DFT results

[GLLB-SC] Pb3GeSSe3 (Cm) (remark: doubtful): hole conductivity effective mass (directional harmonic mean) = 0.211 m0
[DFT-PBEsol] Mg4Hg2Se2TeS3 (C2): calculated density = 4.654 g/cc, mean nearest-neighbour distance = 2.520 Å, a = 5.990 Å, lattice parameter b = 17.53 Å, lattice parameter c = 5.983 Å, β angle of the conventional unit cell = 90.01 deg
[r²SCAN+U+rVV10] CoMoTeO6 (P2_12_12), (013) surface plane, terminated by a half-occupied layer of O over a half-occupied layer of Te, O (out of CoO2), a half-occupied layer of O, Mo, O, O, a half-occupied layer of O, CoO (out of CoO2), a half-occupied layer of Te, CoO2, a half-occupied layer of O and Mo: E_surf = 0.58 J/m2
[r²SCAN+rVV10 with HSE06 band edges] CdBeTe2 (I-42d), Te antisite on the Cd site (TeCd): charge-state transition level (2+/1+) referenced to the VBM = 0.10 eV, charge-state transition level (2+/1+) under the CBM = 2.63 eV, charge-state transition level (1+/0) referenced to the VBM = 0.57 eV, charge-state transition level (1+/0) under the CBM = 2.16 eV, charge-state transition level (0/1-) referenced to the VBM = 1.53 eV, charge-state transition level (0/1-) under the CBM = 1.20 eV
[DFT-r2SCAN] La3AuAl3Ge2 (P-62m): free-carrier plasma energy without interband screening = 2.67 eV, smallest principal Drude plasma energy ħω_p = 2.03 eV, lowest-energy plasmon = 13.65 eV, total solar absorptance of an opaque surface = 43 %, T_lum (film thickness 10 nm) = 18 %, spectral width of the hyperbolic regime = 0.00 eV
[DFT-r2SCAN] Ba2Rh2In (C2/c): mean imaginary dielectric constant ε₂ due to interband transitions at wavelengths of 800 to 2500 nm = 26
[r²SCAN+rVV10] NaAgGa2Cl8 (P-3): in-plane (ab) hole effective mass = 7.1 m0, hole effective mass along the c axis = 5.4 m0
[DFT-r2SCAN] KPO2NH (R-3), 300 K: size of cubic forces relative to harmonic forces in per cent for classical thermal motion = 15
[DFT-r2SCAN] SrLaSi2 (Amm2): single-crystal elastic constant C11 = 115 GPa, single-crystal elastic constant C12 = 31.5 GPa, single-crystal elastic constant C13 = 22.7 GPa, single-crystal elastic constant C22 = 108 GPa, single-crystal elastic constant C23 = 39.3 GPa, single-crystal elastic constant C33 = 97.6 GPa
[DFT-r2SCAN] Ta4Rh5Sb5 (I-4): vibrational free energy F_vib at T = 50 K = 30 meV/atom, vibrational free energy F_vib at T = 100 K = 26 meV/atom, vibrational free energy F_vib at T = 200 K = 8 meV/atom, vibrational free energy F_vib at T = 298 K = -22 meV/atom, vibrational free energy F_vib at T = 600 K = -156 meV/atom, vibrational free energy F_vib at T = 1000 K = -394 meV/atom
[r²SCAN + SOC] K2BaI4 (C2/m): valence-band spin splitting = 0.00 meV, coefficient α of the SOC-induced valence-band spin splitting = 0.00 eV Å, conduction-band spin splitting Δ_c = 0.00 meV, SOC-induced spin-splitting parameter α (conduction band) = 0.00 eV Å
[DFT-r2SCAN] Hf6CN5 (C2/m): average QTAIM charge of Hf = 2.04 e, average QTAIM charge of C = -2.32 e, average QTAIM charge of N = -1.99 e
[r²SCAN with HSE06 band edges] SrGa2Ge2O8 (P2_1/c), Ga antisite on the Sr site (GaSr): zero-phonon energy for hole capture at a centre of charge 0 = 2.90 eV, E_rel (h⁺ capture at q = 0) = 1.44 eV, average phonon energy for hole capture in charge state 0 = 45 meV, classical hole capture barrier from the configuration coordinate diagram (initial charge 0) = 0.37 eV, luminescence peak if a centre of charge 0 captures a hole radiatively = 1.46 eV, PL FWHM (300 K, hole capture, initial charge 0) = 0.72 eV
[DFT-r2SCAN] AgAlSeS (Cc): formation energy from the elements = -0.83 eV per atom
[DFT-r2SCAN] Nb2O3 (C2/c): G = 79 GPa, tensile modulus = 213 GPa
[r²SCAN+rVV10] LaCuTe2 (P2_1/c): electron effective mass along an axis tilted 13 degrees from [101] = 0.35 m0, electron effective mass m_e* along the b direction = 0.45 m0, electron effective mass along an axis tilted 16 degrees from [10−1] = 1.4 m0
[phonons at Γ and the response to a field (r²SCAN)] Mg3BN3 (P4/mmm): ε_s (AMSET input) = 13.2, polar phonon effective energy ħω_eff = 66 meV
[DFT-HSE06] K3TaSeTe3 (R3m): a = 12.30 Å, lattice parameter c = 7.095 Å
[DFT-PBEsol] Sr2Fe2MnCoSi4 (C222): mean nearest-neighbour (NN) distance of manganese for a coordination number of 4 = 2.289 Å
[r²SCAN+U] Sr2Cu5F14 (C2/c): energy above the ground-state hull = 18 meV/atom, calculated density = 4.87 g/cc
[DFT-r2SCAN] HfZr2Au4Sn4 (I-42m): quadrupole asymmetry parameter for hafnium = 0.00, main component V_zz of the EFG tensor at Zr = -0.39 ×10²¹ V/m², quadrupole asymmetry parameter for zirconium = 0.00
[DFT-r2SCAN] Rb2IrAgH6 (P-3m1), 193Ir Mössbauer spectrum: Ir isomer shift δ (vs. Ir metal) = 0.07 mm/s
[r²SCAN+rVV10] Mg5O(OH)8 (P-3m1): energy offset between the first and second valence bands = 0.00 eV
[PET-OMat-S (machine-learned potential)] ordered Ge0.25Si0.75 (P2/m), biaxially strained by -1% in the (010) plane: V/N = 20.8 Å³/atom